{"compound": "BaLiB3S6", "space_group": "Cc", "method": "DFT (r2SCAN)", "mean force-constant self-term for Li [N/m]": 35, "mean force-constant self-term for Ba [N/m]": 62, "mean force-constant self-term for B [N/m]": 323, "mean force-constant self-term for S [N/m]": 204}
{"compound": "AlPdCsF6", "space_group": "Pnma", "method": "DFT (r2SCAN)", "mean force-constant self-term for Cs [N/m]": 25, "mean force-constant self-term for Pd [N/m]": 230, "mean force-constant self-term for Al [N/m]": 390, "mean force-constant self-term for F [N/m]": 134}
{"compound": "CaYCuTe3", "space_group": "P21/m", "method": "r2SCAN+rVV10", "mean force-constant self-term for Ca [N/m]": 55, "mean force-constant self-term for Y [N/m]": 108, "mean force-constant self-term for Cu [N/m]": 43, "mean force-constant self-term for Te [N/m]": 92}
{"compound": "Mg9Si5", "space_group": "P6_3/m", "method": "DFT (r2SCAN)", "mean force-constant self-term for Mg [N/m]": 68, "mean force-constant self-term for Si [N/m]": 106}
{"compound": "LiNbO3-type zinc metagermanate", "method": "DFT (r2SCAN)", "mean force-constant self-term for Zn [N/m]": 175, "mean force-constant self-term for Ge [N/m]": 381, "mean force-constant self-term for O [N/m]": 243}
{"compound": "CsI2Br", "space_group": "Pnma", "method": "r2SCAN+rVV10", "mean force-constant self-term for Cs [N/m]": 25, "mean force-constant self-term for I [N/m]": 56, "mean force-constant self-term for Br [N/m]": 37}
{"compound": "CoTiP", "space_group": "Pnma", "method": "DFT (r2SCAN)", "mean force-constant self-term for Ti [N/m]": 205, "mean force-constant self-term for Co [N/m]": 209, "mean force-constant self-term for P [N/m]": 258}
{"compound": "HgZnSe2", "space_group": "Pna21", "method": "r2SCAN+rVV10", "mean force-constant self-term for Hg [N/m]": 70, "mean force-constant self-term for Zn [N/m]": 98, "mean force-constant self-term for Se [N/m]": 127}
{"compound": "V4MnSe8", "space_group": "F-43m", "method": "DFT (r2SCAN)", "mean force-constant self-term for Mn [N/m]": 127, "mean force-constant self-term for V [N/m]": 160, "mean force-constant self-term for Se [N/m]": 124}
{"compound": "norbergite (Mg3SiO4F2)", "method": "DFT (r2SCAN)", "mean force-constant self-term for Mg [N/m]": 179, "mean force-constant self-term for Si [N/m]": 779, "mean force-constant self-term for O [N/m]": 308, "mean force-constant self-term for F [N/m]": 118}
{"compound": "hexagonal GST124", "method": "r2SCAN+rVV10", "mean force-constant self-term for Ge [N/m]": 40, "mean force-constant self-term for Sb [N/m]": 68, "mean force-constant self-term for Te [N/m]": 67}
{"compound": "zinc iodate", "space_group": "P2_1", "method": "DFT (r2SCAN)", "mean force-constant self-term for Zn [N/m]": 127, "mean force-constant self-term for I [N/m]": 602, "mean force-constant self-term for O [N/m]": 213}
{"compound": "VMoO5", "space_group": "Cm", "method": "r2SCAN+U", "mean force-constant self-term for V [N/m]": 447, "mean force-constant self-term for Mo [N/m]": 670, "mean force-constant self-term for O [N/m]": 249}
{"compound": "BiCdO2Cl", "space_group": "P21/m", "method": "r2SCAN+rVV10", "mean force-constant self-term for Bi [N/m]": 249, "mean force-constant self-term for Cd [N/m]": 125, "mean force-constant self-term for O [N/m]": 169, "mean force-constant self-term for Cl [N/m]": 51}
{"compound": "Sm2Zn(SO4)2(TeO3)2", "space_group": "P-1", "method": "DFT (r2SCAN)", "mean force-constant self-term for Sm [N/m]": 212, "mean force-constant self-term for Zn [N/m]": 148, "mean force-constant self-term for Te [N/m]": 490, "mean force-constant self-term for S [N/m]": 1230, "mean force-constant self-term for O [N/m]": 299}
{"compound": "Ba4GeI4", "space_group": "C2/m", "method": "r2SCAN+rVV10", "mean force-constant self-term for Ba [N/m]": 56, "mean force-constant self-term for Ge [N/m]": 63, "mean force-constant self-term for I [N/m]": 31}